According to r2SCAN, CsPr(SeO₄)₂ (P3̄) has an average Bader volume of Cs of 37.9 Å^3, an average Bader volume of Pr of 18.2 Å^3, an average Bader volume of Se of 8.6 Å^3 and an average Bader volume of O of 19.3 Å^3.
According to r2SCAN, rhombohedral Ir$_{3}$Zr$_{4}$ (R-3m) has a shear modulus μ of 52.6 GPa, a Young's modulus of 143 GPa, a lateral contraction ratio ν of 0.36, a ρ of 11.4 g/cm³, a bulk modulus under hydrostatic loading of 170 GPa and a universal anisotropy index A^U of 0.30.
At the r2SCAN level, orthorhombic GeO$_{4}$Ti (Cmmm) shows a conduction-band effective mass of 0.70 mₑ.
According to r2SCAN+rVV10, AgNbO(SeO3)2 (Cmcm) has a conduction-band mass along the layers of 1.1 mₑ, an electron density-of-states effective mass of 3.9 mₑ, a 300 K effective density of conduction-band states N$_{C}$ of 1.9e+20 per cm³, a CB1–CB2 separation of 0.01 eV, a m$_{h}$ of 6.0 mₑ and an in-plane hole effective mass of 4.1 mₑ.
According to r2SCAN, amorphous In52Ga36Sn12 oxide (remark: a learned potential made the glass) has a static relative permittivity of 14.269.
According to r2SCAN, Y3MgN (Pm-3m) has a ρ of 4.36 g/cm³, a formation energy ΔE$_{cp}$ relative to the most competing phases of 2 meV atom⁻¹, an energy of cohesion of 4.60 eV per atom and a DOS at the Fermi level of 0.78 per eV per atom.
At the HSE06 level, orthorhombic H$_{6}$NiSr$_{2}$ (Cmce) shows a calculated minimum vertical gap between the valence and conduction bands of 2.34 eV and a bandgap calculated with spin–orbit coupling (SOC) of 2.29 eV.
According to r2SCAN, RhIrAs6 (C2/m) has a Fermi-level DOS including spin-orbit effects of 0.001 per eV per atom.
According to r2SCAN + SOC, holes in triclinic Au$_{2}$K$_{2}$S$_{4}$Sn (P-1) has a largest ratio of power factor to scattering time at room temperature of 4.5 ×10¹⁰ W/(m K² s), a largest ratio of power factor to scattering time at 600 K of 7.7 ×10¹⁰ W/(m K² s) and a largest ratio of power factor to scattering time at 900 K of 8.5 ×10¹⁰ W/(m K² s).
According to r2SCAN+U, gasparite-(Ce) (cerium arsenate) has a V$_{zz}$ at the As nucleus of -3.53 ×10²¹ V/m², an As quadrupolar asymmetry parameter η$_{Q}$ of 0.49, a magnitude of e²qQ/h at the As site of 26.6 MHz and a highest nuclear quadrupole resonance frequency of arsenic of 13.8 MHz.
According to r2SCAN, cubic Fe$_{4}$HfZr (F-43m) has a V/N of 14.7 A^3/atom.
At the r2SCAN level, orthorhombic Au$_{3}$Pd$_{5}$ (Cmmm) shows a formation energy per atom of -0.07 eV per atom.
According to r2SCAN, trigonal NaO$_{6}$SbTe (P-31c) has a magnitude of e²qQ/h at the Sb site of 78.9 MHz, a highest nuclear quadrupole resonance frequency of antimony of 23.7 MHz, a V$_{zz}$ at the Te nucleus of 4.49 ×10²¹ V/m², a Te quadrupolar asymmetry parameter η$_{Q}$ of 0.00, a V$_{zz}$ at the O nucleus of 10.9 ×10²¹ V/m² and an O quadrupolar asymmetry parameter η$_{Q}$ of 0.95.
At the r2SCAN level, orthorhombic MgPd$_{4}$Te (Amm2) shows a V$_{zz}$ at the Mg nucleus of -0.63 ×10²¹ V/m², a Mg quadrupolar asymmetry parameter η$_{Q}$ of 0.35, a magnitude of e²qQ/h at the Mg site of 3.05 MHz, a highest nuclear quadrupole resonance frequency of magnesium of 0.894 MHz, a V$_{zz}$ at the Te nucleus of 7.78 ×10²¹ V/m² and a Te quadrupolar asymmetry parameter η$_{Q}$ of 0.24.
According to AM05, A15 niobium has an electronic density of states near the Fermi level (within about 0.2 eV) of 1.464 states/eV per atom.
According to HISS, orthorhombic As$_{6}$Ba$_{3}$Ir$_{3}$NiRu$_{2}$ (F222) (biaxially strained by +2.4% in the (100) plane) has a calculated E$_{gap}$ of 0.00 eV.
At the r2SCAN level, ScHf2Rh4Zn (R-3m) shows a plasma frequency ω$_{p}$ of 4.20 eV, an rms Fermi velocity ⟨v_F²⟩^(1/2) of 4.14 ×10⁵ m/s, a figure of merit ρ$_{0λ}$ of 12.8 ×10⁻¹⁶ Ω m², a lowest Drude plasma frequency of 4.18 eV, a highest plasma frequency ω$_{p}$ in any direction of 4.21 eV and a ρ × λ (best axis) of 12.8 ×10⁻¹⁶ Ω m².
According to r2SCAN, CaAuF5 (P-1) (-1% biaxial strain in the (001) plane) has an ε$_{⊥}$ (normal to the (001) plane) of 0.718 %.
At the r2SCAN+rVV10 level, a vertical GaGeTe/BiI$_{3}$ heterostructure of monolayers shows an interlayer adhesion energy of 10.38 meV Å⁻², a vdW gap width of 3.833 Å and an interface dipole (ID) of -0.002 eV.
According to r2SCAN+U, Rb4CuPu3O12 (P1) has a total magnetic moment per atom of 0.15 Bohr magnetons per atom.
At the r2SCAN level, tetragonal InRh$_{4}$TiZn$_{2}$ (P4/mmm) shows a Ti 3d PDOS at E$_{F}$ (states/eV/Ti atom) of 0.26, a Rh 4d PDOS at E$_{F}$ (states/eV/Rh atom) of 0.25, a Zn 3d PDOS at E$_{F}$ (states/eV/Zn atom) of 0.006, an In 5s PDOS at E$_{F}$ (states/eV/In atom) of 0.009 and an In 5p PDOS at E$_{F}$ (states/eV/In atom) of 0.11.
According to r2SCAN+rVV10, tetragonal Sn(100) on a hexagonal CdS(11-20) substrate (remark: this method failed a lab check: work of separation) has a separation work of 0.47 J m-2.
At the r2SCAN+rVV10 level, a neutral vacant In site in trigonal GeInSe$_{3}$ (P-31m) (In-rich chemical potentials) (remark: ends as Se on In's site beside a vacancy of Se) shows a formation energy before geometry optimization of 4.79 eV and a ΔM$_{net}$ of 1 Bohr magnetons.
At the r2SCAN level, cubic GeTh (Fm-3m) shows a Th 6d PDOS at E$_{F}$ (states/eV/Th atom) of 0.085, a Th 5f PDOS at E$_{F}$ (states/eV/Th atom) of 0.14, a Ge 4s PDOS at E$_{F}$ (states/eV/Ge atom) of 0.001 and a Ge 4p PDOS at E$_{F}$ (states/eV/Ge atom) of 0.23.